Simulation summary

Mg2La3Ga in Cmmm
functional: DFT-PBEsol
remark: doubtful: the average over energy may be far from the value at the Fermi level itself, and can even change the other way
electronic density of states near the Fermi level (within about 0.2 eV): 1.024 states/eV per atom

Mo₂SiC in Imm2, orthorhombic
functional: DFT-PBEsol
electronic density of states near the Fermi level (within about 0.2 eV): 0.536 states/eV per atom
Fermi velocity averaged over the Fermi surface: 3.924 10⁵ m/s
polycrystalline shear modulus in the Voigt-Reuss-Hill approximation: 134.6 GPa
VRH Young's modulus: 350.0 GPa
νH: 0.300
polycrystalline longitudinal elastic wave velocity vl: 7.590 km s⁻¹